InGa$_2$Sb$_3$ in No. 9; r2SCAN + SOC (remark: The undoped crystal's own electrons and holes change the coefficient by 10 μV/K or more up to 10¹⁸ per cm³ at 300 K, up to 10¹⁹ at 600 K and up to 10¹⁹ at 900 K, and the second set's often at heavier doping and lower temperature too. Those values, of which some even have their sign reversed, hang on the gap, and on giving electrons and holes the same relaxation time. r2SCAN usually makes a gap too narrow. HSE06 gives these bands a gap of 0.40 eV); undoped Seebeck coefficient (best conducting, 300 K): -156 μV/K; undoped Seebeck coefficient (best conducting, 600 K): -112 μV/K; undoped Seebeck coefficient (best conducting, 900 K): -151 μV/K; undoped Seebeck coefficient (second, 300 K): -162 μV/K; undoped Seebeck coefficient (second, 600 K): -115 μV/K; undoped Seebeck coefficient (second, 900 K): -133 μV/K
C$_{16}$H$_8$Cl$_2$Cu$_2$N$_4$O$_2$ in No. 2; HSE06 + SOC (remark: The electrons are so heavy that they may hop rather than move in bands, which the calculation assumes); undoped Seebeck coefficient (600 K): 357 μV/K; undoped Seebeck coefficient (900 K): 350 μV/K
ordered ZnGe$_{0.5}$Si$_{0.5}$P$_2$ in No. 82; r2SCAN + SOC; undoped Seebeck coefficient (a, 900 K): 229 μV/K; undoped Seebeck coefficient (c, 900 K): 34 μV/K
bismuth selenide iodide in No. 62; HSE06 + SOC; undoped Seebeck coefficient (b, 900 K): -494 μV/K